| Formula | Symmetry | Method | Result |
|---|---|---|---|
| La3PtSe2 | #71 | r²SCAN+rVV10 | average partial charge on lanthanum by Bader partitioning 1.59 e; average partial charge on platinum by Bader partitioning -1.98 e; average partial charge on selenium by Bader partitioning -1.40 e |
| Sc2In | #189 | r2SCAN | average partial charge on scandium by Bader partitioning 1.18 e; average partial charge on indium by Bader partitioning -2.35 e |